Simulation summary

r²SCAN run on Cd2HgSSe2 in Cmc21 finished: cell volume V (24 atoms) = 669.1 Å³